{"compound": "CdRhNpO6", "space_group": "P-31c, No. 163", "method": "r²SCAN", "electron effective mass [m0]": 8.50}
{"compound": "Ga2NAs", "space_group": "P3m1, No. 156", "system": "+1% (0001) biaxial strain, out-of-plane dimension fixed", "method": "r²SCAN", "out-of-plane (c-axis) ρλ product [10⁻¹⁶ Ω m²]": 110.5, "elastic strain energy [meV per atom]": 2.440, "mean in-plane stress (negative in compression) [GPa]": 2.252}
{"compound": "CsCl-type CsI", "method": "r2SCAN+rVV10", "static dielectric constant ε_0": 6, "experiment": "static permittivity 6.59"}
{"compound": "Nb4GaSiC2", "space_group": "P-6m2, No. 187", "method": "r²SCAN", "average Bader volume of Nb [Å^3]": 13.3, "average Bader volume of Ga [Å^3]": 19.5, "average Bader volume of Si [Å^3]": 18.2, "average Bader volume of C [Å^3]": 11.3}
{"compound": "TiVIr2", "space_group": "P4/mmm, No. 123", "method": "r²SCAN", "mean Bader charge on titanium atoms [e]": 1.55, "mean Bader charge on vanadium atoms [e]": 1.17, "mean Bader charge on iridium atoms [e]": -1.36}
{"compound": "Zn2SnAs2I2", "space_group": "P-4m2, No. 115", "method": "r2SCAN+rVV10", "bulk modulus K [GPa]": 27}
{"compound": "Y3Pd3Zn8", "space_group": "Immm, No. 71", "method": "r²SCAN", "reflectance (λ = 450 nm) [%]": 59, "reflectance (λ = 550 nm) [%]": 63, "reflectance (λ = 633 nm) [%]": 66, "reflectance (λ = 650 nm) [%]": 67}
{"compound": "LiSe", "space_group": "Cmce, No. 64", "method": "PBEsol", "remark": "doubtful", "average high-frequency dielectric constant": 9.506, "static refractive index n(0) averaged over directions": 3.083}